amorphous gallium indium tin zinc oxide (Ga0.32In0.24Sn0.24Zn0.2O1.52); r2SCAN+rVV10 (remark: a learned potential made the glass); 300 K min. thermal conductivity (Cahill-Pohl) 0.97 W/(m·K); Cahill-Pohl minimum thermal conductivity at high temperature 1.1 W/(m·K); P-wave velocity V_P 5.21 km s⁻¹; shear sound velocity 2.69 km s⁻¹
amorphous (Ti0.9Ge0.1)O2; r2SCAN+rVV10 (remark: a learned potential made the glass); 300 K min. thermal conductivity (Cahill-Pohl) 1.2 W/(m·K); Cahill-Pohl minimum thermal conductivity at high temperature 1.4 W/(m·K); P-wave velocity V_P 6.26 km s⁻¹; shear sound velocity 3.39 km s⁻¹
amorphous Al-La-Si-O (cation ratio Al:La:Si = 77:18:5); r2SCAN+rVV10 (remark: a learned potential made the glass); 300 K min. thermal conductivity (Cahill-Pohl) 1.1 W/(m·K); Cahill-Pohl minimum thermal conductivity at high temperature 1.4 W/(m·K); P-wave velocity V_P 6.32 km s⁻¹; shear sound velocity 3.36 km s⁻¹
amorphous Si:H (8 at.% H, mass density 2.414 g cm⁻³); r2SCAN+rVV10 (remark: a learned potential made the glass); 300 K min. thermal conductivity (Cahill-Pohl) 1.1 W/(m·K); Cahill-Pohl minimum thermal conductivity at high temperature 1.4 W/(m·K); P-wave velocity V_P 7.84 km s⁻¹; shear sound velocity 4.39 km s⁻¹